DFT results

Within r²SCAN, NaTa(BO₃)₂ (space group R-3) is found to have a hole mass (in the ab plane) of 1.6 m_e.
Within SevenNet-0 (machine-learned potential), AgInSTe (space group I2₁2₁2₁) is found to have a bulk modulus of 38 GPa.
Within r2SCAN+rVV10, C11H12F2N4O3 (space group P21) is found to have an electron density of states mass of 8.5 m_e, an effective density of conduction states at 300 K of 6.2e+20 per cm³, a distance to the next conduction band of 0.01 eV, a hole mass of 7.8 m_e, a hole density of states mass of 6.9 m_e and an effective density of valence states at 300 K of 4.5e+20 per cm³.
Y₄CoPd₃ (space group Pmm2) was studied in r²SCAN, where its volume equals 22 Å³ per atom.
LaCu₅Si (space group Pnma) was studied in r²SCAN, where its volume equals 15 Å³ per atom.
La₂Rh₃Au (space group R-3m) was studied in r²SCAN, where its electrons per atom (filled shells, La 5d) equals 2.2, its band centre from the Fermi level (filled shells, La 5d) equals -2.80 eV, its electrons per atom (filled shells, La 4f) equals 0.2, its band centre from the Fermi level (filled shells, La 4f) equals -1.97 eV, its electrons per atom (filled shells, Rh 4d) equals 8.3 and its band centre from the Fermi level (filled shells, Rh 4d) equals -2.28 eV.
Cu₂CdGeTe₂Se₂ (space group C2) was studied in r2SCAN+rVV10, where its electrons per atom (filled shells, Cu 3d) equals 9.8, its band centre from the valence band top (filled shells, Cu 3d) equals -2.25 eV, its electrons per atom (filled shells, Cd 4d) equals 10, its band centre from the valence band top (filled shells, Cd 4d) equals -9.11 eV, its electrons per atom (filled shells, Ge 4s) equals 1.4 and its band centre from the valence band top (filled shells, Ge 4s) equals -9.85 eV.
A dilute solid solution of gold in Co₂Al₉ (space group P2₁/c) was studied in r²SCAN (remark: it replaces Co; with a chemical potential of -1.56 eV for the replaced atom), where its heat of solution from its element equals -0.72 eV.
Within r2SCAN+rVV10, RbNa₃Ca₄Cl₁₂ (space group Im-3) is found to have an energy above hull of 24 meV/atom, a cohesive energy of 3.99 eV/atom and a density of 2.30 g/cm³.
aluminum monotelluride (space group C2/m) was studied in r2SCAN+rVV10, where its hole mass (at 9° from [10−1]) equals 0.22 m_e, its hole mass (at 17° from [101]) equals 0.96 m_e and its hole mass (along b) equals 1.1 m_e.
MoH₃F₃ (space group R3m) (at 12 GPa) was studied in HSE06+D3, where its mean electron mass equals 2.42 electron masses.
BaAg₃Ga (space group Fmm2) was studied in r²SCAN, where its width of hyperbolic range equals 0.00 eV and its mean interband ε2 from 800 to 2500 nm equals 40.
Within r²SCAN, La₂MgPt₃Sn₄ (space group P-4m2) is found to have an absorption of a small sphere in water (400 to 700 nm) of 17 μm²/μm³ and an absorption of a small sphere in water (700 to 1350 nm) of 8.3 μm²/μm³.
V2SiO7 (space group P63/m) was studied in r²SCAN, where its energy above hull equals 52 meV/atom, its cohesive energy equals 5.98 eV/atom and its density equals 2.74 g/cm³.
LuCoPO (space group P4/nmm) was studied in r2SCAN+rVV10, where its volume equals 14 Å³ per atom.
MgCd₂WO₆ (space group R3) was studied in r²SCAN, where its lattice constant a equals 5.423 Å, its lattice constant c equals 13.66 Å, its density equals 7.573 g/cm³, its mean distance to the nearest neighbour equals 1.993 Å, its shortest distance from W to its first shell of neighbours equals 1.896 Å and its longest distance from W to its first shell of neighbours equals 1.958 Å.
Within HSE, the point defect V_Mg in Mg₂AsN₃ (space group Cmc2₁) (remark: further charges may be stable) is found to have a transition level above valence band (0/-2) of 1.87 eV and a transition level below conduction band (0/-2) of 2.24 eV.
Within r2SCAN+rVV10 with HSE06 band edges, the point defect P_Si in CdSiSb₂ (space group I-42d) (remark: further charges may be stable) is found to have a zero phonon line (hole capture at charge -1) of 0.64 eV and a relaxation energy (hole capture at charge -1) of 0.63 eV.
Ba3In2Ga2 (space group Immm) was studied in r²SCAN, where its net moment equals 0.0 μB per atom.
wurtzite indium arsenide (space group P6₃mc) was studied in r2SCAN+rVV10, where its gap slope with pressure equals 89.0 meV/GPa, its theoretical gap slope with log volume equals -5.32 eV, its theoretical least direct gap slope with log volume equals -5.32 eV and its hydrostatic bulk modulus equals 59.8 GPa. Measurements on InAs (F-43m) find a pressure slope of the gap of 98 meV/GPa and a bulk modulus of 58.4 GPa.
The point defect Naᵢ in wurtzite zinc oxide (defect formation energy minimized over growth conditions) was studied in r2SCAN with HSE06 band edges, where its formation energy with Fermi level at valence band top (charge +1) equals -0.75 eV and its formation energy with Fermi level at valence band top (charge 0) equals 1.74 eV.
Mg₅Ga₃ (space group Fmmm) was studied in r²SCAN, where its mean Bader basin volume (Mg) equals 8.0 Å³ and its mean Bader basin volume (Ga) equals 38.2 Å³.
Within OFR2, Pb7GaSn (space group P312) is found to have a density of states within about 0.4 eV of the Fermi level of 0.436 states/eV per atom.
Within r²SCAN, Ba₂OTe (space group P4/nmm) is found to have a lowest optical phonon at the zone centre (negative if imaginary) of 36.52 cm⁻¹.
La4GaBiN (space group Cmcm) was studied in r2SCAN+rVV10, where its plasma frequency equals 1.95 eV, its rms Fermi velocity equals 2.41 ×10⁵ m/s, its resistivity times mean free path equals 35.1 ×10⁻¹⁶ Ω m², its lowest plasma frequency equals 1.67 eV, its highest plasma frequency equals 2.33 eV and its resistivity times mean free path along best axis equals 26.9 ×10⁻¹⁶ Ω m².
ZnPtAl5 (space group P4/mmm) (on the lattice of MgPtAl5) was studied in r²SCAN, where its theoretical band gap equals 0.0 eV.
Within DFT-LDA, CdSb₂ (space group Pna2₁) is found to have an energy of formation of 0.0 eV per atom.
Within G0W0+BSE, NiPtGeO₆ (space group Cm) is found to have an energy of the lowest bright exciton of 2.380 eV.
Within r²SCAN, a B_Ge-P_Ge pair in diamond-cubic germanium is found to have a lowest energy found relative to the nearest pair (charge 0, 4.01 Å apart) of 0.00 eV, a lowest energy found relative to the nearest pair (charge 0, 4.71 Å apart) of -0.01 eV and a lowest energy found relative to the nearest pair (charge 0, 5.68 Å apart) of 0.04 eV.
Within r²SCAN, Ti₃MoAl (space group Cmcm) is found to have a quadrupole coupling size (Al) of 0.975 MHz and a highest NQR line (Al) of 0.286 MHz.
The (10-1) face of NbS₄ (space group C2/c) (terminated by S over 2 S and S, from the bulk band edges) was studied in HSE, where its surface electron affinity equals 3.6 eV.
Within r²SCAN, HoErAg₂Se₄ (space group Cmm2) (remark: 4f levels left out) is found to have an energy above hull of 0.0 meV/atom and a density of 7.46 g/cm³.